Simulation summary

Fe3Sn in I4/mmm by r2SCAN meta-GGA → unit cell volume (Z = 2) 111.2 Å³, volume per atom 13.90 Å³
Ba2SnO4 in Pnma by rigid-ion Morse (force field) → unit cell volume 544.7 Å³, number of formula units Z 4
Si2P2O in Cmc2_1 by SevenNet-l3i5 (machine-learned potential) → unit cell volume 364.7 Å³, number of formula units Z 4
Cd4SeTe3 in P3m1 by Stillinger-Weber (force field) → unit cell volume 258.7 Å³, number of atoms in the cell 8
Pd7Cu2 in C2/m by r2SCAN meta-GGA → unit cell volume (Z = 2) 256.0 Å³
HfTa3C2 in C2/m by DFT (PBEsol) → cell volume V 338.0 Å³, number of formula units Z 4, volume per atom 14.08 Å³
BaPtCuAl5 in Imm2 by r2SCAN meta-GGA → cell volume (16 atoms) 309.0 Å³
MgLaAuGe2 (magnesium lanthanum gold germanide) in I-4m2 by PET-MAD-S 1.6 (machine-learned potential) → unit cell volume (10 atoms) 211.5 Å³